{"formula": "LaY2HfO", "sg": "P4/mmm", "xc": "SCAN+rVV10", "V/N [Å^3/atom]": 23}
{"formula": "Pt4CoCuAl6", "sg": "I4/mmm", "case": "-0.5% biaxial strain in the (001) plane", "xc": "PBEsol", "V/N [Å^3/atom]": 14}